When O$_{9}$P$_{2}$Te$_{2}$ in Cc is calculated with HSE06, the conventional cell volume (52 atoms) is 696.8 Å³.

We ran PBEsol on Zr2PtNi in Amm2 and found that its cell volume V (Z = 2) is 140.5 Å³ and its volume per atom is 17.57 Å³.

When hexagonal close-packed Al is calculated with vdW-DF3-opt1, the cell volume (2 atoms) is 33.01 Å³.

We ran PBEsol on Ga$_{4}$Ir$_{3}$Pt in P4/mmm and found that its unit cell volume (Z = 1) is 112.2 Å³.